SevenNet-l3i5 (machine-learned potential) gives Sn2CO (space group R-3m) a cell volume V (hexagonal axes) of 180.0 Å³, a number of formula units Z of 3 and a volume per atom of 15.00 Å³. r2SCAN+rVV10 gives B₃AlSb₃As (space group Pmm2) a cell volume V (8 atoms) of 154.8 Å³. r2SCAN+rVV10 predicts that the copper silver phosphide Cu₅AgP₂ (space group R3m) has a cell volume V (hexagonal axes) of 345.4 Å³ and a number of formula units Z of 3. MACE-MPA-0 (machine-learned potential) predicts that the Mg-Pd-Sn compound Mg₂PdSn₂ (space group I4₁/amd) has a cell volume V of 440.2 Å³ and a number of atoms in the cell of 20. DFT (r2SCAN) predicts that Sc2SiS (space group Cmcm) has a cell volume V of 286.6 Å³ and a number of atoms in the cell of 16. PET-OMat-S (machine-learned potential) predicts that the Ba-Zn-Ga compound BaZnGa (space group P6₃/mmc) has a cell volume V of 177.9 Å³, a number of formula units Z of 2 and a volume per atom of 29.65 Å³. DFT (PBE) predicts that NaCdVO4 (space group Cmcm) has a cell volume V of 389.2 Å³, a number of atoms in the cell of 28 and a volume per atom of 13.90 Å³. DFT (r2SCAN) gives the lithium sodium tantalum selenide LiNaTa₂Se₆ (space group Amm2) a cell volume V of 691.0 Å³, a number of atoms in the cell of 20 and a volume per atom of 34.55 Å³.